Simulation summary

According to vdW-DF3-opt2, La₂AsBr₂ (R-3m, #166) has a conventional cell volume (hexagonal axes) of 477.8 Å³ and a number of formula units Z of 3.
At the EAM (force field) level, Mg5Pb (P-62m) shows a conventional cell volume (Z = 1) of 141.9 Å³.
According to r2SCAN, MnFe2CoRh2 (P-3m1) has a conventional cell volume (6 atoms) of 78.48 Å³.
According to PBE, PbAg₂Ba (R-3m, #166) has a conventional cell volume (hexagonal axes) of 374.5 Å³ and a number of atoms in the cell of 12.
At the r2SCAN+D3(BJ) level, NbOI₂ (C2/m, #12) shows a conventional cell volume of 432.4 Å³ and a number of formula units Z of 4.
At the r2SCAN+SOC level, IrVNb₂ (Ama2, #40) shows a conventional cell volume (16 atoms) of 254.8 Å³ and a volume per atom of 15.93 Å³.
At the r2SCAN+rVV10 level, monoclinic AlNbO4 (C2/m) shows a conventional cell volume (24 atoms) of 280.6 Å³.
According to PBE, InAlN₂ (Cm, #8) has a conventional cell volume of 210.0 Å³ and a number of formula units Z of 4.
At the r2SCAN level, CdInSbTe (Pmm2) shows a conventional cell volume of 141.9 Å³ and a number of formula units Z of 1.
At the r2SCAN level, tetragonal Mo5Si3 (I4/mcm) shows a conventional cell volume (32 atoms) of 455.0 Å³ and a volume per atom of 14.22 Å³.
At the r2SCAN level, Ga₂MgCa (Fm-3m, #225) shows a conventional cell volume of 338.1 Å³, a number of formula units Z of 4 and a volume per atom of 21.13 Å³.
At the HSE06 level, BaNpO3 (Pm-3m) shows a conventional cell volume of 85.27 Å³ and a number of formula units Z of 1.
According to r2SCAN, Ag₂SrAs₂ (P4/nmm, #129) has a conventional cell volume of 222.5 Å³, a number of formula units Z of 2 and a volume per atom of 22.25 Å³.
According to r2SCAN, CaCF (C2/m, #12) has a conventional cell volume (12 atoms) of 176.9 Å³.
According to SCAN, AlWZr₂ (P4/mmm, #123) has a conventional cell volume (4 atoms) of 75.71 Å³.
According to r2SCAN, Ca2RuH6 (Fm-3m) has a conventional cell volume (Z = 4) of 372.1 Å³.